- ordered Hg0.25Zn0.75S in P-43m: r²SCAN+rVV10, with faces that a learned potential relaxed and DFT didn't formation energy of a 5 nm nanoparticle from MLIP-relaxed slabs (no DFT relaxation) -0.665 eV/atom